DFT results

compound, symmetry, functional, remark, magnetic moment [μB per formula unit]
GaTe, Cmc2_1, r2SCAN+D4, -, 0.00
Ag2CuSbO4, Cm, r2SCAN+rVV10, the magnetic order is undecided, 1.05
PrSF, P4/nmm, DFT-PBE, 4f moments left out, 0.00
KCuCl3, Pnma, DFT-r2SCAN, -, 0.00